First-principles data

At the r²SCAN level, Y4Ru2Zn (R-3m) shows a modulus of elasticity in shear of 27.3 GPa, a Young modulus of 73.9 GPa, a Poisson's ratio of 0.35, a density of 6.49 g/cm³, a modulus of hydrostatic compression of 83.2 GPa and a universal anisotropy of 0.96.
At the r2SCAN+rVV10 level, orthorhombic Ba3NbAs3O (Pnma) shows a modulus of elasticity in shear of 17 GPa and a Young modulus of 44 GPa.